DFT results

Task: estimate the r²SCAN with spin-orbit coupling, self-consistent result for kagome FeSn (space group P6/mmm, hexagonal).
Answer: magnetic anisotropy energy density K calculated self-consistently with r²SCAN -0.62 MJ/m³ and MAE per magnetic atom (r2SCAN, self-consistent) -0.142 meV